crystal	space group	method	plasmonic quality −ε1/ε2 at 633 nm	sunlight absorbed by an opaque piece [%]	width of hyperbolic range [eV]	mean interband ε2 from 800 to 2500 nm
AgClI	#12	r2SCAN+rVV10	1.5	60	1.41	19